DFT results

Within SevenNet-l3i5 (machine-learned potential), W₂InGaO₈ (space group Imm2, #44) is found to have a conventional cell volume of 287.2 Å³ and a number of formula units Z of 2. Ba₂La₂MgIr₂O₁₂ (space group R3̄, #148) was studied in DFT-r2SCAN, where its unit cell volume (hexagonal axes, 57 atoms) equals 759.2 Å³.